Simulation summary

Pb2RuGeO6 (space group No. 87) was studied in SevenNet-0 (machine-learned potential), where its conventional cell volume equals 245.2 Å³ and its number of formula units Z equals 2.

CaGeN2 (space group No. 19) was studied in r²SCAN+U, where its cell volume V equals 208.6 Å³, its number of formula units Z equals 4 and its volume per atom equals 13.04 Å³.